Rb2PbMgCl6 (No. 225) by r²SCAN+rVV10 -> mean Bader charge (Rb) 0.90 e, mean Bader charge (Pb) 1.34 e, mean Bader charge (Mg) 1.74 e, mean Bader charge (Cl) -0.81 e
MgV8O20 (Pm) by r²SCAN+U+rVV10 -> mean Bader charge (Mg) 1.78 e, mean Bader charge (V) 2.28 e, mean Bader charge (O) -1.00 e
C6H12N2O5 (No. 15) by r²SCAN+rVV10 -> mean Bader charge (C) 1.04 e, mean Bader charge (H) 0.20 e, mean Bader charge (O) -1.20 e, mean Bader charge (N) -1.33 e
MgZrIn2 (No. 65) by r²SCAN -> mean Bader charge (Mg) 1.44 e, mean Bader charge (Zr) 0.80 e, mean Bader charge (In) -1.12 e
TlV5S8 (Cm) by r²SCAN -> mean Bader charge (Tl) 0.71 e, mean Bader charge (V) 1.51 e, mean Bader charge (S) -1.03 e
CsMnIn2Cl5 (I4/mcm) by r²SCAN+U+rVV10 -> mean Bader charge (Cs) 0.86 e, mean Bader charge (Mn) 1.39 e, mean Bader charge (In) 0.80 e, mean Bader charge (Cl) -0.77 e
La2Zn6Ge3 (No. 189) by r²SCAN -> mean Bader charge (La) 1.44 e, mean Bader charge (Zn) 0.03 e, mean Bader charge (Ge) -1.01 e
infinite-layer LaNiO2 by r²SCAN+U -> mean Bader charge (La) 2.04 e, mean Bader charge (Ni) 0.65 e, mean Bader charge (O) -1.35 e
Sc2MgSi2 (P4/mbm) by r²SCAN -> mean Bader charge (Sc) 1.45 e, mean Bader charge (Mg) 1.21 e, mean Bader charge (Si) -2.05 e
Ru2GeSb (Pmc21) by r²SCAN -> mean Bader charge (Ru) -0.32 e, mean Bader charge (Ge) 0.24 e, mean Bader charge (Sb) 0.40 e
K3BSe3 (No. 15) by r²SCAN+rVV10 -> mean Bader charge (K) 0.80 e, mean Bader charge (B) 0.79 e, mean Bader charge (Se) -1.07 e
Zr2Zn (No. 63) by r²SCAN -> mean Bader charge (Zr) 0.61 e, mean Bader charge (Zn) -1.23 e
ordered Ga1.5Al0.5Br3 (No. 36) by r²SCAN+rVV10 -> mean Bader charge (Ga) 0.68 e, mean Bader charge (Al) 2.36 e, mean Bader charge (Br) -0.73 e
Y4AgSe2S (No. 10) by r²SCAN -> mean Bader charge (Ag) -1.96 e, mean Bader charge (Y) 1.71 e, mean Bader charge (Se) -1.60 e, mean Bader charge (S) -1.69 e
Mg10In6Ga (No. 162) by r²SCAN -> mean Bader charge (Mg) 1.44 e, mean Bader charge (In) -2.12 e, mean Bader charge (Ga) -1.67 e
SrCaMnSe3 (No. 62) by r²SCAN+rVV10 -> mean Bader charge (Sr) 1.51 e, mean Bader charge (Ca) 1.53 e, mean Bader charge (Mn) 1.03 e, mean Bader charge (Se) -1.36 e
Na4Bi3VSe8 (R-3m) by r²SCAN+rVV10 -> mean Bader charge (Na) 0.85 e, mean Bader charge (Bi) 1.18 e, mean Bader charge (V) 1.41 e, mean Bader charge (Se) -1.05 e
C18H16Cl2 (P-1) by r²SCAN+rVV10 -> mean Bader charge (C) -0.02 e, mean Bader charge (H) 0.05 e, mean Bader charge (Cl) -0.26 e
CaPd5P2 (No. 71) by r²SCAN -> mean Bader charge (Ca) 1.47 e, mean Bader charge (Pd) -0.21 e, mean Bader charge (P) -0.22 e
Ni2GeTe (No. 59) by r²SCAN -> mean Bader charge (Ni) -0.06 e, mean Bader charge (Ge) 0.18 e, mean Bader charge (Te) -0.06 e
Ba5SiAt4 (No. 87) by r²SCAN+rVV10 -> mean Bader charge (Ba) 1.20 e, mean Bader charge (Si) -2.27 e, mean Bader charge (At) -0.93 e
KNaTiS3 (No. 63) by r²SCAN+rVV10 -> mean Bader charge (K) 0.86 e, mean Bader charge (Na) 0.85 e, mean Bader charge (Ti) 1.84 e, mean Bader charge (S) -1.18 e
Hf2NbB6 (No. 191) by r²SCAN -> mean Bader charge (Hf) 1.69 e, mean Bader charge (Nb) 1.38 e, mean Bader charge (B) -0.79 e
Sr4GeTe5 (No. 79) by r²SCAN+rVV10 -> mean Bader charge (Sr) 1.47 e, mean Bader charge (Ge) 0.55 e, mean Bader charge (Te) -1.29 e